Calculated properties

r²SCAN run on Sc3IrGa2AlGe2 (Amm2) finished: unit cell volume (18 atoms) = 312.3 Å³
r²SCAN run on TiRuTe (F4̄3m, no. 216) finished: volume of the unit cell (12 atoms) = 227.6 Å³
r2SCAN+U run on Na₄NiCo₃O₈ (R3̄m, no. 166) finished: unit cell volume (hexagonal axes, 48 atoms) = 453.1 Å³
rVV10 run on W₂SeTe₃ (Pmc2₁, no. 26) finished: cell volume = 304.9 Å³, number of formula units Z = 2, volume per atom = 25.41 Å³
r²SCAN run on SrAu₂InAl (I4̄m2, no. 119) finished: unit-cell volume = 232.1 Å³, number of atoms in the cell = 10
r²SCAN run on Ta2NbSi2 (P4/mbm) finished: cell volume = 157.2 Å³, number of formula units Z = 2
Stillinger-Weber (force field) run on CdZn₃TeS₃ (Amm2, no. 38) finished: cell volume = 370.0 Å³, number of formula units Z = 2, volume per atom = 23.12 Å³
SOGGA run on LaGa₃ (Pmmn, no. 59) finished: unit cell volume (Z = 2) = 164.3 Å³
r²SCAN run on LaBe3As3 (P-31m) finished: unit cell volume (Z = 2) = 270.6 Å³, volume per atom = 19.33 Å³
PBEsol run on Mg₃Rh₂PdIn₃ (P6̄2m, no. 189) finished: unit cell volume = 156.7 Å³, number of formula units Z = 1
PET-MAD-S 1.6 (machine-learned potential) run on B2 ScAg (Pm-3m) finished: volume of the unit cell = 40.09 Å³, number of atoms in the cell = 2
OFR2 run on L12 Pd₃Au finished: unit cell volume (4 atoms) = 60.96 Å³
HSE06 run on Cs₂WO₄ (C2/m, no. 12) finished: volume of the conventional unit cell (Z = 4) = 673.7 Å³
MACE-MPA-0 (machine-learned potential) run on FePt₂Ni (C2/m, no. 12) finished: unit-cell volume = 110.1 Å³, number of atoms in the cell = 8
PBEsol run on Ba₂CuSeO₆ (Fm3̄m, no. 225) finished: cell volume = 496.0 Å³, number of formula units Z = 4
r2SCAN+rVV10 run on SiTeSe (I2₁2₁2₁, no. 24) finished: cell volume V (Z = 4) = 353.8 Å³